{"formula": "Ga2Ti3N", "sg": "P4_132", "case": "neutral vacancy on the N sublattice", "xc": "r2SCAN", "change of the net moment by a vacancy [μB]": 0.00}